DFT results

crystal & symmetry & system & functional & result \\
\hline
Zr2N2S & P63/mmc & +1.5% uniaxial strain along [1-100] & DFT-LDA & hole mass (harmonic mean over directions) 0.454 m_e; energy relative to the unstrained cell 1.938 meV/atom; uniaxial stress, positive in tension 2.958 GPa \\
BeHgS2 & P3m1 & - & DFT-LDA & hole mass (harmonic mean over directions) 0.358 m_e \\